- ordered Ge₀.₅Si₀.₅O₂ [C2]: DFT-PBE unit cell volume 382.4 Å³, number of atoms in the cell 24, volume per atom 15.93 Å³
- rocksalt HfN: DFT (r2SCAN) cell volume V 92.48 Å³, number of formula units Z 4
- barium palladium copper silicide BaPdCuSi [R3m]: vdW-DF unit cell volume (hexagonal axes) 283.1 Å³, number of formula units Z 3
- Hf1 O6 Si2 [C222]: DFT-PBE unit-cell volume 310.1 Å³, number of atoms in the cell 18, volume per atom 17.23 Å³
- C15b ZrNi₅: BEEF-vdW cell volume 307.0 Å³, number of atoms in the cell 24, volume per atom 12.79 Å³
- post-aragonite CaCO3 [Pmmn]: DFT (r2SCAN) cell volume (10 atoms) 105.3 Å³, volume per atom 10.53 Å³
- Al8 C3 N4 [Cm]: DFT (r2SCAN) conventional cell volume 981.0 Å³, number of atoms in the cell 90
- B3 Ca4 La1 O10 [Cm]: HSE06+D3 volume of the conventional unit cell (Z = 2) 453.6 Å³
- lithium yttrium indium sulfide Li₃YIn₂S₆ [C2/m]: HSE06+D3 unit cell volume (24 atoms) 433.0 Å³
- indium aluminum sulfide InAlS₃ [R3c]: DFT-PBEsol cell volume (hexagonal axes, 30 atoms) 577.4 Å³
- Ru3Co [Pmm2]: BLYP unit cell volume (Z = 1) 54.78 Å³
- Mo4RuPt2Ni [Amm2]: optPBE-vdW unit cell volume 239.0 Å³, number of formula units Z 2